r²SCAN predicts that Y4Mg7Ge6 in C2/m has an E above hull of 32 meV per atom, an atomisation energy per atom of 3.66 eV per atom, a total density of states (TDOS) at EF of 0.31 per eV per atom, a bare electronic specific heat coefficient γ of 12.4 mJ/(mol K²) and a mass density of 4.32 g/cm3.
r²SCAN gives Sr2BiVO6 in Cmc21 a S_vib at 50 K of 27 J/(mol K), a S_vib at 100 K of 79 J/(mol K), a S_vib at 200 K of 174 J/(mol K), a S_vib at 298 K of 247 J/(mol K), a S_vib at 600 K of 400 J/(mol K) and a S_vib at 1000 K of 522 J/(mol K).
r²SCAN gives LaMg2Ni2 in C2/m an E above hull of 13 meV per atom, an atomisation energy per atom of 3.53 eV per atom, a total density of states (TDOS) at EF of 0.59 per eV per atom, a bare electronic specific heat coefficient γ of 6.90 mJ/(mol K²) and a mass density of 4.97 g/cm3.
PBEsol+DMFT gives a (0001) slab of Co4Ni3 in P63/m (4.0 Å thick layer) a linear specific heat coefficient γ of 210.28 mJ/(mol K²).
r²SCAN predicts that LaCu2Ga2 in P4/nmm has an E above hull of 14 meV per atom, an atomisation energy per atom of 3.96 eV per atom, a total density of states (TDOS) at EF of 0.58 per eV per atom, a bare electronic specific heat coefficient γ of 6.80 mJ/(mol K²) and a mass density of 7.35 g/cm3.
PBEsol+DMFT predicts that Co2B in I4/mcm has a linear specific heat coefficient γ of 32.40 mJ/(mol K²). As measured, it has a Sommerfeld coefficient of 13.401 mJ/(mol K²).
r²SCAN predicts that Pt4Sn12Bi in Im-3 has an E above hull of 89 meV per atom, an atomisation energy per atom of 3.99 eV per atom, a total density of states (TDOS) at EF of 0.59 per eV per atom, a bare electronic specific heat coefficient γ of 23.6 mJ/(mol K²), a mass density of 9.27 g/cm3 and a ΔEf with SOC of -0.221 eV per atom.
r2SCAN+rVV10 predicts that ZnS2O6·6H2O in P-1 has an isochoric molar heat capacity at 50 K of 81 J/(mol K), an isochoric molar heat capacity at 100 K of 162 J/(mol K), an isochoric molar heat capacity at 200 K of 284 J/(mol K), an isochoric molar heat capacity at 298 K of 364 J/(mol K), an isochoric molar heat capacity at 600 K of 481 J/(mol K) and an isochoric molar heat capacity at 1000 K of 545 J/(mol K).
r2SCAN+rVV10 gives La7Bi2SbN2 in I4/mmm an E above hull of 36 meV per atom, an atomisation energy per atom of 5.17 eV per atom, a total density of states (TDOS) at EF of 0.80 per eV per atom, a bare electronic specific heat coefficient γ of 22.6 mJ/(mol K²), a mass density of 7.54 g/cm3 and a ΔEf with SOC of -1.241 eV per atom.
r2SCAN+rVV10 gives amorphous SnGaAlInOx (Sn:Ga:Al:In = 68:14:9:9) (remark: a learned potential made the glass) a phonon entropy at room temperature of 2.30 k_B per atom and a zero-point energy per atom of 70.4 meV per atom.
r²SCAN predicts that Zr3Pd2CuAl3 in P-62m has an E above hull of 35 meV per atom, an atomisation energy per atom of 5.11 eV per atom, a total density of states (TDOS) at EF of 0.49 per eV per atom, a bare electronic specific heat coefficient γ of 10.44 mJ/(mol K²) and a mass density of 6.72 g/cm3.
r²SCAN predicts that Sr2IrZn in Amm2 has an E above hull of 51 meV per atom, an atomisation energy per atom of 3.34 eV per atom, a total density of states (TDOS) at EF of 0.43 per eV per atom, a bare electronic specific heat coefficient γ of 4.08 mJ/(mol K²), a mass density of 6.46 g/cm3 and a ΔEf with SOC of -0.277 eV per atom.
r²SCAN predicts that ScVGe in I4/mmm has an E above hull of 0.0 meV per atom, an atomisation energy per atom of 4.90 eV per atom, a total density of states (TDOS) at EF of 0.46 per eV per atom, a bare electronic specific heat coefficient γ of 3.21 mJ/(mol K²) and a mass density of 5.26 g/cm3.
r²SCAN gives Mg4SnBi in C2/m an E above hull of 89 meV per atom, an atomisation energy per atom of 2.24 eV per atom, a total density of states (TDOS) at EF of 0.37 per eV per atom, a bare electronic specific heat coefficient γ of 5.22 mJ/(mol K²), a mass density of 4.30 g/cm3 and a ΔEf with SOC of -0.160 eV per atom.
r2SCAN+U gives La2FeSbO7 in Imma an isochoric molar heat capacity at 50 K of 34 J/(mol K), an isochoric molar heat capacity at 100 K of 94 J/(mol K), an isochoric molar heat capacity at 200 K of 178 J/(mol K), an isochoric molar heat capacity at 298 K of 219 J/(mol K), an isochoric molar heat capacity at 600 K of 257 J/(mol K) and an isochoric molar heat capacity at 1000 K of 268 J/(mol K).
r2SCAN+rVV10 gives Pd3P2S8 in P-3m1 an isochoric molar heat capacity at 50 K of 70 J/(mol K), an isochoric molar heat capacity at 100 K of 147 J/(mol K), an isochoric molar heat capacity at 200 K of 238 J/(mol K), an isochoric molar heat capacity at 298 K of 277 J/(mol K), an isochoric molar heat capacity at 600 K of 311 J/(mol K) and an isochoric molar heat capacity at 1000 K of 318 J/(mol K).
PBEsol+DMFT gives Sc2Rh4ZnGa in P4/mmm a linear specific heat coefficient γ of 6.120 mJ/(mol K²).
r²SCAN gives Y2RhZn2 in C2/c an E above hull of 80 meV per atom, an atomisation energy per atom of 3.87 eV per atom, a total density of states (TDOS) at EF of 0.76 per eV per atom, a bare electronic specific heat coefficient γ of 9.00 mJ/(mol K²) and a mass density of 6.67 g/cm3.
PBEsol+DMFT at 600 K with a fixed double counting predicts that Co2Ga3 in P4 (double counting: fixed, bands: pbesol, kelvin: 600) has a magnetic-ion share of the DMFT DOS at the gap edge where that share is smaller (0 if gapless or if a wide band sets the gap) of 0.00 % and an electronic heat capacity coefficient by DMFT of 15.5 mJ/(mol K²).
r²SCAN predicts that Y2Hf2Sn2N in I4/mmm has an E above hull of 38 meV per atom, an atomisation energy per atom of 5.67 eV per atom, a total density of states (TDOS) at EF of 0.69 per eV per atom, a bare electronic specific heat coefficient γ of 11.34 mJ/(mol K²), a mass density of 8.45 g/cm3 and a ΔEf with SOC of -1.059 eV per atom.
PBEsol+DMFT gives cubic perovskite BaMoO3 in Pm-3m ((001) in-plane biaxial strain of +1.2%) a linear specific heat coefficient γ of 8.830 mJ/(mol K²).
PET-OMAD-S (machine-learned potential) predicts that BaO in F-43m has a coefficient of linear expansion at room temperature averaged over the three principal axes of 8.498 10⁻⁶/K, a macroscopic Grüneisen parameter at room temperature of 0.893, a molar heat capacity at constant pressure and 300 K of 46.18 J/(mol K) and a S at 298.15 K of 74.16 J/(mol K). In experiments on BaO (Fm-3m), the linear thermal expansion coefficient is 12.8 10⁻⁶/K and the standard entropy is 70.4 J/(mol K) (298 K). In experiments on BaO (rock salt, Fm-3m), the Grüneisen parameter is 1.598 (296 K) and the heat capacity is 47.28 J/(mol K) (298 K).
r²SCAN gives Hf2Nb2Al3 in P6/mmm an E above hull of 0.0 meV per atom, an atomisation energy per atom of 5.66 eV per atom, a total density of states (TDOS) at EF of 0.44 per eV per atom, a bare electronic specific heat coefficient γ of 7.21 mJ/(mol K²), a mass density of 8.32 g/cm3 and a ΔEf with SOC of -0.464 eV per atom.
r²SCAN gives CaZn2Si2 in P4/nmm an E above hull of 48 meV per atom, an atomisation energy per atom of 3.17 eV per atom, a total density of states (TDOS) at EF of 0.16 per eV per atom, a bare electronic specific heat coefficient γ of 1.95 mJ/(mol K²) and a mass density of 4.21 g/cm3.
r2SCAN+rVV10 gives amorphous Ge–Te–S (16 at.% Ge, 50 at.% Te and 34 at.% S) (remark: a learned potential made the glass; the alloy has partly unmixed) a phonon entropy at room temperature of 5.00 k_B per atom and a zero-point energy per atom of 29.1 meV per atom.
r²SCAN predicts that Pr6Fe13Zn in I4/mcm has an E above hull of 38 meV per atom, a total density of states (TDOS) at EF of 0.89 per eV per atom, a bare electronic specific heat coefficient γ of 41.8 mJ/(mol K²), a mass density of 7.09 g/cm3 and a total magnetic moment μ_tot excluding 4f electrons of 0.00 μB per formula unit.
r²SCAN gives Fe2NiZn in P4mm an E above hull of 76 meV per atom, an atomisation energy per atom of 3.92 eV per atom, a total density of states (TDOS) at EF of 0.56 per eV per atom, a bare electronic specific heat coefficient γ of 5.28 mJ/(mol K²) and a mass density of 8.25 g/cm3.
r2SCAN, harmonic gives ZnBeO2 in I-42d an ω_upper/ω_lower of the lowest phonon gap (r2SCAN, 1 if none) of 1.14, a zero-point energy (r2SCAN) of 86.3 meV per atom and a S_vib(298 K, r2SCAN) of 56.4 J/(mol K).
PBEsol+DMFT gives SrRhGa in P4/nmm a linear specific heat coefficient γ of 2.019 mJ/(mol K²).
r2SCAN+rVV10 predicts that Rh2AsTe in P4mm has an E above hull of 149 meV per atom, an atomisation energy per atom of 4.68 eV per atom, a total density of states (TDOS) at EF of 0.32 per eV per atom, a bare electronic specific heat coefficient γ of 3.00 mJ/(mol K²), a mass density of 7.79 g/cm3 and a ΔEf with SOC of -0.367 eV per atom.
r²SCAN gives V2B3 in Cmcm an E above hull of 0.0 meV per atom, an atomisation energy per atom of 6.43 eV per atom, a total density of states (TDOS) at EF of 0.39 per eV per atom, a bare electronic specific heat coefficient γ of 4.55 mJ/(mol K²) and a mass density of 5.42 g/cm3.
PBEsol+DMFT predicts that RuIrNi4Al2C in P4/mmm (+2.4% uniaxial deformation along [110]) has a linear specific heat coefficient γ of 13.644 mJ/(mol K²).